Simulation summary

At the r2SCAN meta-GGA level, Y3Ga3AlGe2 (space group P-62m, hexagonal) shows an average net Bader charge per Y atom of 1.54 e, an average net Bader charge per Ga atom of -0.69 e, an average net Bader charge per Al atom of 0.43 e and an average net Bader charge per Ge atom of -1.50 e.
According to r2SCAN meta-GGA, Ag2AlCr2S6 (space group C2/m, monoclinic) has an average net Bader charge per Ag atom of 0.40 e, an average net Bader charge per Al atom of 2.38 e, an average net Bader charge per Cr atom of 1.42 e and an average net Bader charge per S atom of -1.00 e.
According to r2SCAN meta-GGA, Ca2Pt3Ge (space group R-3m) has an average net Bader charge per Ca atom of 1.39 e, an average net Bader charge per Pt atom of -0.97 e and an average net Bader charge per Ge atom of 0.14 e.
According to r2SCAN meta-GGA, Sc6Rh2O (space group P21/c, monoclinic) has an average net Bader charge per Sc atom of 1.34 e, an average net Bader charge per Rh atom of -3.24 e and an average net Bader charge per O atom of -1.55 e.
At the r2SCAN meta-GGA level, LaY2Mg6 (space group P6/mmm, hexagonal) shows an average net Bader charge per La atom of 0.42 e and an average net Bader charge per Y atom of 0.82 e.
According to r2SCAN meta-GGA, ScMg2Au4Zn (space group R-3m, rhombohedral) has an average net Bader charge per Sc atom of 1.67 e, an average net Bader charge per Mg atom of 1.62 e, an average net Bader charge per Au atom of -1.35 e and an average net Bader charge per Zn atom of 0.50 e.
At the r2SCAN meta-GGA level, Sc3Pd12Ga (space group P4/mmm) shows an average net Bader charge per Sc atom of 1.66 e, an average net Bader charge per Pd atom of -0.47 e and an average net Bader charge per Ga atom of 0.67 e.
At the r2SCAN meta-GGA level, SrCd(SO4)2 (space group P-3, trigonal) shows an average net Bader charge per Sr atom of 1.73 e, an average net Bader charge per Cd atom of 1.51 e, an average net Bader charge per S atom of 4.08 e and an average net Bader charge per O atom of -1.43 e.
According to r2SCAN meta-GGA, tin(II) oxide carbodiimide (space group Pccn, orthorhombic) has an average net Bader charge per Sn atom of 1.36 e, an average net Bader charge per C atom of 1.80 e, an average net Bader charge per O atom of -1.34 e and an average net Bader charge per N atom of -1.60 e.
According to r2SCAN+rVV10, SrZn2Sb2 (space group P-3m1, trigonal) has an average net Bader charge per Sr atom of 1.41 e, an average net Bader charge per Zn atom of 0.37 e and an average net Bader charge per Sb atom of -1.08 e.
At the r2SCAN+U level, Mg14MnFeO16 (space group P4/mmm, tetragonal) shows an average net Bader charge per Mg atom of 1.74 e, an average net Bader charge per Mn atom of 1.46 e, an average net Bader charge per Fe atom of 1.39 e and an average net Bader charge per O atom of -1.70 e.
At the r2SCAN meta-GGA level, Sc3NiIr2 (space group P-3m1, trigonal) shows an average net Bader charge per Sc atom of 1.59 e, an average net Bader charge per Ni atom of -0.86 e and an average net Bader charge per Ir atom of -1.95 e.